Computed values

Calculations on tetragonal LaLuAl2O6 [P4/mmm] with PBE yield a volume of the unit cell (Z = 1) of 105.7 Å³.

With PBEsol, we obtain for tetragonal Sr3Ru2O5Br2 [I4/mmm] a volume of the unit cell of 402.1 Å³, a number of atoms in the cell of 24 and a volume per atom of 16.75 Å³.

Calculations on rhombohedral CdHg6S7 [R3m] with PBEsol yield a volume of the unit cell (hexagonal axes, Z = 3) of 1061 Å³.

With r2SCAN+rVV10, we obtain for hexagonal Ca2Cl3 [P6_3mc] a volume of the unit cell (20 atoms) of 485.4 Å³.